[r²SCAN] Zr4TaN4 in I4/m: C11 = 470 GPa, C12 = 179 GPa, C13 = 109 GPa, C33 = 465 GPa, C44 = 120 GPa, C66 = 150 GPa
[r²SCAN] LaCoRhGa2 in P21/m: C46 = -4.0 GPa
[r2SCAN+rVV10] Ba3Pd4Bi2 in C2/m: C46 = 1.7 GPa
[r²SCAN] Fe7Pt6 in R-3m, rhombohedral: C11 = 299 GPa, C12 = 161 GPa, C13 = 146 GPa, C33 = 412 GPa, C44 = 38.7 GPa, C14 = 2.9 GPa
[r²SCAN] MnGa in I4/mmm, tetragonal: C11 = 145 GPa, C12 = 25.9 GPa, C13 = 52.0 GPa, C33 = 143 GPa, C44 = 42.4 GPa, C66 = 37.9 GPa
[r²SCAN] fluorite-type RaF2: C11 = 82.5 GPa, C12 = 42.0 GPa, C44 = 23.6 GPa
[r²SCAN] Ti2VIr2CuAl2 in P-4m2, tetragonal: C11 = 341 GPa, C12 = 81.6 GPa, C13 = 157 GPa, C33 = 274 GPa, C44 = 130 GPa, C66 = 64.3 GPa
[r²SCAN] Sr4GaAl in P4/mmm: C11 = 43.0 GPa, C12 = 10.7 GPa, C13 = 12.1 GPa, C33 = 31.2 GPa, C44 = 14.5 GPa, C66 = 19.3 GPa
[r2SCAN+rVV10] Ca2CeThP4 in P2/m, monoclinic: C44 = 59.1 GPa, C55 = 53.5 GPa, C66 = 42.7 GPa, C15 = -15.7 GPa, C25 = 13.0 GPa, C35 = -5.0 GPa
[r2SCAN+U] CaTiV(PO4)3 in Cc, monoclinic: C44 = 64.2 GPa, C55 = 53.4 GPa, C66 = 58.3 GPa, C15 = -2.1 GPa, C25 = -1.7 GPa, C35 = -1.4 GPa
[r2SCAN+rVV10] YAlTe2 in Pm, monoclinic: C46 = 2.0 GPa
[r²SCAN] Mn4CoNi3Ge4 in Pm, monoclinic: C46 = 2.4 GPa
[r2SCAN+U] CuNiF4 in Pc, monoclinic: C44 = 58.3 GPa, C55 = 39.7 GPa, C66 = 28.0 GPa, C15 = 13.2 GPa, C25 = 1.0 GPa, C35 = 5.5 GPa
[r2SCAN+rVV10] Rb3Cu2Cl7 in Ccce, orthorhombic: C44 = 6.1 GPa, C55 = 15.5 GPa, C66 = 6.1 GPa
[r²SCAN] V5Ru6As in Immm, orthorhombic: C44 = 123 GPa, C55 = 137 GPa, C66 = 131 GPa
[r2SCAN+rVV10] Sr3SbAs in Pmmn, orthorhombic: C11 = 73.0 GPa, C12 = 18.0 GPa, C13 = 33.0 GPa, C22 = 59.7 GPa, C23 = 17.1 GPa, C33 = 60.8 GPa
[r2SCAN+rVV10 and r2SCAN] MgCdZn2Se4 in I-42m, tetragonal: C11 = 74.6 GPa, C12 = 50.9 GPa, C13 = 51.2 GPa, C33 = 80.1 GPa, C44 = 28.7 GPa, C66 = 31.7 GPa
[r²SCAN] Ba3Rh2RuO9 in R3m: C11 = 191 GPa, C12 = 71.8 GPa, C13 = 66.2 GPa, C33 = 188 GPa, C44 = 30.8 GPa, C14 = 1.5 GPa
[r²SCAN] PrRhC2 in Amm2: C11 = 190 GPa, C12 = 81.7 GPa, C13 = 78.5 GPa, C22 = 309 GPa, C23 = 164 GPa, C33 = 281 GPa
[r²SCAN] NdAuAs2 in Pnma, orthorhombic: C44 = 58.5 GPa, C55 = 38.0 GPa, C66 = 38.7 GPa
[r2SCAN+U] BiNiO(AsO4) in P-1, triclinic: C44 = 40.2 GPa, C55 = 52.2 GPa, C66 = 39.4 GPa, C14 = 5.9 GPa, C15 = -1.1 GPa, C16 = 11.0 GPa
[r2SCAN+rVV10] C9H10NO9Sm in P-1: C11 = 23.7 GPa, C12 = 14.9 GPa, C13 = 11.2 GPa, C22 = 30.0 GPa, C23 = 11.7 GPa, C33 = 68.6 GPa
[r²SCAN] WRuIr2 in Cmcm, orthorhombic: C44 = 197 GPa, C55 = 199 GPa, C66 = 225 GPa
[r2SCAN+U+rVV10] Mn4(C2O4)(PO4)2·2H2O in P21/c, monoclinic: C44 = 24.0 GPa, C55 = 31.7 GPa, C66 = 15.4 GPa, C15 = 0.3 GPa, C25 = -2.7 GPa, C35 = 1.6 GPa
[r2SCAN+rVV10] NiCo3Se8 in C2/m: C46 = 8.5 GPa
[r²SCAN] Nb4N5 in I4/m, tetragonal: C11 = 548 GPa, C12 = 125 GPa, C13 = 149 GPa, C33 = 684 GPa, C44 = 136 GPa, C66 = 164 GPa
[r²SCAN] LaPdZn in P-62m: C11 = 102 GPa, C12 = 56.7 GPa, C13 = 69.1 GPa, C33 = 118 GPa, C44 = 32.8 GPa
[r2SCAN+rVV10 and r2SCAN] Sr2GeSe2S2 in Ama2, orthorhombic: C11 = 68.3 GPa, C12 = 20.9 GPa, C13 = 33.0 GPa, C22 = 57.6 GPa, C23 = 23.9 GPa, C33 = 82.7 GPa
[r²SCAN] Zr5ZnBi3 in P63/mcm, hexagonal: C11 = 201 GPa, C12 = 69.7 GPa, C13 = 55.3 GPa, C33 = 220 GPa, C44 = 56.6 GPa
[r²SCAN] CaNiCuP2 in I-4m2, tetragonal: C11 = 219 GPa, C12 = 50.6 GPa, C13 = 73.8 GPa, C33 = 215 GPa, C44 = 92.2 GPa, C66 = 46.7 GPa
[r2SCAN+U] MgV2O2F6 in P1, triclinic: C45 = -0.5 GPa, C46 = 0.9 GPa, C56 = -2.5 GPa
[r²SCAN] CaBiO2F in P21/m, monoclinic: C44 = 39.9 GPa, C55 = 15.6 GPa, C66 = 37.5 GPa, C15 = -3.1 GPa, C25 = -17.7 GPa, C35 = -23.6 GPa